{"compound": "thallium mercury molybdenum fluoride (TlHg2MoF6)", "space_group": "Immm, #71", "method": "r2SCAN+U shifted to the HSE06 gap", "index of refraction for a-polarized light (589 nm)": 2.04, "refractive index at 589 nm for light polarized along b": 1.94, "refractive index along the c axis at 589 nm": 1.95}
{"compound": "potassium lead oxide (K2PbO2)", "space_group": "P-1, #2", "method": "r2SCAN shifted to the HSE06 gap", "n(589 nm) at 30° from the b axis": 2.00, "refractive index (589 nm, 47° from c)": 2.04, "index of refraction at 26° to the a-axis for a wavelength of 589 nm": 2.10}